Compound & Symmetry & Method & Remark & Net magnetic moment [μB per formula unit] \\
\hline
Sc2Be3F12 & R-3c & PBE0 & - & 0.00 \\
RhMn5 & Cmmm & r²SCAN & - & 0.00 \\
ScNi4Zn & F-43m & r²SCAN+rVV10 & - & 0.00 \\
Rh2PdCsTe6 & P-31m & r²SCAN & - & 0.00 \\
PtTi3O & Pm-3m & MS-B86bl & doubtful; another spin order may be lower & 1.13 \\
Ni4ThLa & P4/nmm & r²SCAN & - & 0.00 \\
Cs2MgSnTe4 & I-42m & r²SCAN+rVV10 & - & 0.00 \\
Sc2AuBiO6 & Imm2 & r²SCAN+rVV10 & - & 0.00 \\
Mn4P2S & I-4m2 & r²SCAN+rVV10 & - & 0.00 \\
Bi2MgS4 & R-3m & HSE06+D3 & - & 0.00 \\
SnPdSe & Pca2_1 & vdW-DF3-opt2 & - & 0.00 \\
CoPrGe & P4/nmm & GGA-PBEsol & doubtful: the cells may be in different spin or electronic states, so their differences needn't come from the stated change; other calculations of this phase find no net moment & 2.34 \\
CsReF6 & R-3m & MS2 & - & 2.0 \\
Cs2TlPb2 & C2/c & GGA-PBE & - & 0.00 \\
EuLaRbF6 & P3 & r²SCAN & the magnetic order is undecided & 7.00 \\
Sn2ZnMgAs4 & I-4 & r²SCAN+rVV10 & - & 0.00 \\
Mg4NaBN4 & R-3m & r²SCAN & - & 0.00 \\
LiInP2O7 & P21 & HSE & - & 0.00 \\
HfGeO4 & I4_1/amd & HSE & - & 0.00 \\
CoFeB2 & Amm2 & r²SCAN & other calculations of this phase find no net moment & 1.07 \\
galaxite (Al2MnO4) & - & HSEsol & in its own antiferromagnetic order & 0.00 \\
AlWMn2 & Fm-3m & r²SCAN & - & 5.2 \\
Co8AlW2Ti & P3m1 & GGA-PBEsol & another spin order may be lower & 3.37 \\
LaCs3F6 & P2_1/c & r²SCAN & - & 0.00 \\
Rh2CoAl3 & P4/mmm & DFT-LDA & - & 0.00 \\
Al2Y4O9 & P2_1/c & r²SCAN & - & 0.00 \\
CoTe3 & Pnnm & r²SCAN+rVV10 & - & 0.00 \\
WTi4Si3 & P-31m & r²SCAN & - & 0.00 \\
ZnBi4O9 & P2/c & HSE & - & 0.00 \\
PdTeCl & Pmmn & HSEsol & - & 0.00 \\
Ca4GdGe2Si & I4/mcm & PBE+U & - & 0.00 \\
V4AlTe8 & C2/m & r²SCAN+rVV10 & the magnetic order is undecided & 7.18 \\